| formula | space group | system | theory | remark | result |
|---|---|---|---|---|---|
| VIr3 | Pm-3m | - | DFT (r2SCAN) | - | Raman efficiency of the strongest peak 0 ×10⁻⁹ per cm per sr; total Raman efficiency S_tot 0 ×10⁻⁹ per cm per sr |
| naldrettite (Pd2Sb) | - | electrons as charge carriers | r²SCAN + spin-orbit coupling | The undoped crystal's own electrons and holes change the coefficient by 10 μV/K or more up to 10²¹ per cm³ at 300 K, up to 10²¹ at 600 K and up to 10²¹ at 900 K, and the second set's often at heavier doping and lower temperature too. Those values, of which some even have their sign reversed, hang on the overlap, and on giving electrons and holes the same relaxation time. HSE06 gives these bands no gap | 300 K Seebeck coefficient when doped to 1e+18 carriers per cubic centimeter -2 μV K⁻¹; 300 K Seebeck coefficient when doped to 1e+19 carriers per cubic centimeter -2 μV K⁻¹; 300 K Seebeck coefficient when doped to 1e+20 carriers per cubic centimeter -2 μV K⁻¹; 300 K Seebeck coefficient when doped to 1e+21 carriers per cubic centimeter 0 μV K⁻¹ |
| CaAl2Se2S2 | #66 | - | DFT (r2SCAN) | - | calculated min. direct gap 3.89 eV |
| EuNiSi2 | Cmcm | - | DFT (PBEsol) | not the ground state | average DOS within approximately ±0.2 eV of the Fermi level 1.486 states/eV per atom; spin polarization near the Fermi level 72.11 %; largest local magnetic moment (spin contribution) 6.582 μB |
| CuMg2GaSe4 | #121 | - | DFT (r2SCAN) | signs depend on the cell's orientation | electro-optical coefficient r63 1.36 pm/V; electro-optical coefficient r41 0.30 pm/V |
| Zn14GaAl | P4/mmm | - | DFT (r2SCAN) | - | Bader partial charge averaged over Zn sites -0.04 e; Bader partial charge averaged over Ga sites -0.11 e; Bader partial charge averaged over Al sites 0.71 e |
| germanium diselenide (GeSe2) | #205 | constrained to the PbSe2 lattice | DFT (PBEsol) | without LO-TO splitting | highest Γ-point phonon frequency 244 cm-1 |
| m-hafnium dioxide | - | defect pair of strontium on the hafnium site and fluorine on the oxygen site | PBE0 | the host may rearrange around F_O–Sr_Hf(+1) | charge-state transition level (+/-) referenced to the VBM 1.41 eV |
| C10H10AgF6N4PS | #18 | - | r²SCAN+rVV10 | - | principal EFG component V_zz at the Ag site -3.83 ×10²¹ V/m²; (V_xx − V_yy)/V_zz at the Ag site 0.86; principal EFG component V_zz at the P site 0.32 ×10²¹ V/m²; (V_xx − V_yy)/V_zz at the P site 0.16; principal EFG component V_zz at the S site -28.6 ×10²¹ V/m²; (V_xx − V_yy)/V_zz at the S site 0.57 |
| CoGaTeO6 | #102 | at a temperature of 600 K | r²SCAN+U | - | κ_L along a in a single 100 nm grain 8.3 W/mK; κ_L along b in a single 100 nm grain 8.3 W/mK; intragranular κ_lat along the c axis (grain size 100 nm) 9.0 W/mK |
| Ga2AlP2As | #156 | +3.6% isotropic strain within the (0001) plane | hybrid DFT (HSE06) | - | calculated direct gap E_g,dir 1.653 eV |
| Al4BAs3P2 | #160 | - | hybrid DFT (HSE06) | doubtful: it includes the strain energy of another functional's geometry | E_f -0.44 eV atom⁻¹ |